First-principles data

alpha-V2O5 (Pmmn) | r²SCAN+rVV10 | total spin moment per formula unit: 0.00 μB
SrRhSi (P4/nmm) | r2SCAN | total spin moment per formula unit: 0.00 μB
LaAuSn (P63mc) | PBE | total spin moment per formula unit: 0.00 μB
AgCu2AsS4 (Pmn21) | r2SCAN | total spin moment per formula unit: 0.00 μB
NdHfAl2 (Pbcm) | r2SCAN (remark: 4f moments left out; the magnetic order is undecided) | total spin moment per formula unit: 0.3 μB
MnCoGa2 (Fm-3m) | PBE | total spin moment per formula unit: 3.70 μB
W4Co11Al5 (I4/m) | r2SCAN | total spin moment per formula unit: 14.0 μB
Hf4CrCN4 (R3m) | r2SCAN (remark: another spin order may be lower) | total spin moment per formula unit: 2.30 μB
In2Sn3I2 (P-4m2) | r²SCAN+rVV10 | total spin moment per formula unit: 0.00 μB
FeSe (P63mc) | rev-vdW-DF2 (remark: another spin order may be lower) | total spin moment per formula unit: 1.22 μB
SnIr2Te2S (Pc) | r²SCAN+rVV10 | total spin moment per formula unit: 0.00 μB
CoPt4Be (P4/mmm) | r2SCAN | total spin moment per formula unit: 2.81 μB